| crystal | space group | method | result |
|---|---|---|---|
| Hf2PdIn intermetallic | P4/mmm, no. 123 | WC | cell volume (Z = 1) 76.68 Å³ |
| scandium nickel indium nitride ScNi2InN | P4/mmm, no. 123 | r2SCAN meta-GGA | cell volume 67.95 Å³; number of atoms in the cell 5 |
| ZnCd2O3 | Cc | DFT-LDA | cell volume (Z = 4) 338.5 Å³ |
| Mg5TeO6(TeO3)2 | P3 | r2SCAN+rVV10 | cell volume 252.4 Å³; number of atoms in the cell 20 |